Computed values

trigonal TiMo₂Si₃C₆ (P3m1, No. 156) by PET-OMat-S (machine-learned potential) => lowest zone-centre optic mode frequency (negative when imaginary) 53.43 cm-1
Hf4RhIn (P4/mmm) by hybrid DFT (HSE06) => lowest zone-centre optic mode frequency (negative when imaginary) 52.06 cm-1
trigonal KMgSbCl₆ (P312, No. 149) by r2SCAN+D3(BJ)-ATM => lowest zone-centre optic mode frequency (negative when imaginary) 19.26 cm-1, average high-frequency dielectric constant 3.045, n_avg (long-wavelength limit, mean over directions) 1.745, optical anisotropy Δn (ne − no) -0.140
cubic Si₄GeC₃ (P-43m, No. 215), biaxially strained by +1.6% in the (001) plane, cell otherwise fixed by PET-MAD-S 1.6 (machine-learned potential) => lowest zone-centre optic mode frequency (negative when imaginary) 227.1 cm-1
tetragonal YHg₂Al₂ (I4/mmm, No. 139) by PET-MAD-S 1.6 (machine-learned potential) => lowest zone-centre optic mode frequency (negative when imaginary) 30.12 cm-1
AlB6N4P3 (R3m), -1.5% biaxial strain in the (0001) plane by DFT (PBEsol) => lowest zone-centre optic mode frequency (negative when imaginary) 91.75 cm-1
hexagonal SrSe (P6₃/mmc, No. 194) by DFT (PBEsol) => lowest zone-centre optic mode frequency (negative when imaginary) 79.59 cm-1, κl,avg (300 K) 6.226 W/m·K, κ_lat ⊥ c at room temperature 6.272 W/m·K, lattice contribution to the c-axis thermal conductivity at room temperature 6.136 W/m·K, isotopically pure lattice thermal conductivity κ_pure at room temperature, averaged over x, y and z 6.436 W/m·K
L12 TiAl₃ by DFT (PBEsol) => lowest zone-centre optic mode frequency (negative when imaginary) 262.4 cm-1
monoclinic Pb₄Bi₄Se₅Te₅ (Pm, No. 6) by GFN1-xTB (tight binding) => lowest zone-centre optic mode frequency (negative when imaginary) 23.90 cm-1
tetragonal KTaAs₂ (I-42d, No. 122), biaxial ε∥ = +1.6%, (001) plane by PET-OMat-S (machine-learned potential) => lowest zone-centre optic mode frequency (negative when imaginary) 24.40 cm-1
rhombohedral Sr₆Ca₂N₄Se (R3m, No. 160) by DFT (r2SCAN) => lowest zone-centre optic mode frequency (negative when imaginary) 59.00 cm-1
hexagonal KAs₄O₆Br (P6/mmm, No. 191) by DFT (PBEsol) => lowest zone-centre optic mode frequency (negative when imaginary) 26.49 cm-1
orthorhombic V₆Cr₅Al (Immm, No. 71) by DFT (PBEsol) => lowest zone-centre optic mode frequency (negative when imaginary) 159.9 cm-1
ZnAlPSe (R3m) by DFT (LDA) => lowest zone-centre optic mode frequency (negative when imaginary) 79.44 cm-1
YScIn2N4 (P4mm), +2% biaxial strain in the (001) plane, other dimensions held by HISS => lowest zone-centre optic mode frequency (negative when imaginary) 99.04 cm-1
tetragonal SrMg₄Ge₃ (P4/mmm, No. 123) by DFT (PBEsol) => lowest zone-centre optic mode frequency (negative when imaginary) 60.97 cm-1
trigonal Ga₂AlP₂Sb (P3m1, No. 156), at 1.5 gigapascals by DFT (PBEsol) => lowest zone-centre optic mode frequency (negative when imaginary) 48.14 cm-1, κl,avg (300 K) 19.02 W/m·K, κ_lat ⊥ c at room temperature 22.32 W/m·K, lattice contribution to the c-axis thermal conductivity at room temperature 12.44 W/m·K, isotopically pure lattice thermal conductivity κ_pure at room temperature, averaged over x, y and z 19.36 W/m·K
rhombohedral BaPdCuGa (R3m, No. 160), biaxial ε∥ = +1.5%, (0001) plane by DFT (r2SCAN) => lowest zone-centre optic mode frequency (negative when imaginary) 44.55 cm-1
YNi2Si2 (I4/mmm), +2% biaxial strain in the (110) plane by DFT (r2SCAN) => lowest zone-centre optic mode frequency (negative when imaginary) 130.1 cm-1
Cr6SnP (Pm-3) by hybrid DFT (HSE06) => lowest zone-centre optic mode frequency (negative when imaginary) 165.4 cm-1
trigonal InGaBP₃ (P3m1, No. 156), under uniaxial strain of -1% in the [0001] direction by DFT (PBEsol) => lowest zone-centre optic mode frequency (negative when imaginary) 53.65 cm-1, κl,avg (300 K) 7.870 W/m·K, κ_lat ⊥ c at room temperature 8.109 W/m·K, lattice contribution to the c-axis thermal conductivity at room temperature 7.391 W/m·K, isotopically pure lattice thermal conductivity κ_pure at room temperature, averaged over x, y and z 7.949 W/m·K
hexagonal ZrLiSi (P-6m2, No. 187) by hybrid DFT (HSE06) => lowest zone-centre optic mode frequency (negative when imaginary) 173.8 cm-1
rhombohedral LiFeF₆ (R-3, No. 148) by PBEsol0 => lowest zone-centre optic mode frequency (negative when imaginary) 84.78 cm-1
rhombohedral MgHg₂ZnSe₄ (R3m, No. 160), under uniaxial strain of +1.6% in the [0001] direction by DFT (PBEsol) => lowest zone-centre optic mode frequency (negative when imaginary) 20.37 cm-1
rhombohedral Sr₃Ca₃SnS₈ (R-3m, No. 166), uniaxial [11-20] strain of +3%, laterally clamped by DFT (PBEsol) => lowest zone-centre optic mode frequency (negative when imaginary) 72.13 cm-1
rhombohedral Li₂AgBiBr₆ (R3, No. 146), biaxial ε∥ = +3%, (0001) plane by DFT (r2SCAN) => lowest zone-centre optic mode frequency (negative when imaginary) 36.33 cm-1, average high-frequency dielectric constant 4.310, n_avg (long-wavelength limit, mean over directions) 2.076, optical anisotropy Δn (ne − no) -0.020
monoclinic Pt₅Ge (C2/m, No. 12) by PET-OMat-S (machine-learned potential) => lowest zone-centre optic mode frequency (negative when imaginary) 49.91 cm-1
Tl2GeClBr3 (Immm) by BEEF-vdW => lowest zone-centre optic mode frequency (negative when imaginary) -132.6 cm-1
trigonal PtSeTe (P3m1, No. 156) by rVV10 => lowest zone-centre optic mode frequency (negative when imaginary) 115.3 cm-1
rhombohedral Ba₂Mg₃Al (R-3m, No. 166) by HISS => lowest zone-centre optic mode frequency (negative when imaginary) 84.16 cm-1
hexagonal AgCl (P6₃/mmc, No. 194) by vdW-DF3-opt1 => lowest zone-centre optic mode frequency (negative when imaginary) -56.46 cm-1
Ag2AsS3 (Imm2), -4.5% biaxial strain in the (100) plane by hybrid DFT (HSE06) (remark: doubtful: it relaxed to a cell whose proportions differ from the given one's by over 8%) => lowest zone-centre optic mode frequency (negative when imaginary) 39.84 cm-1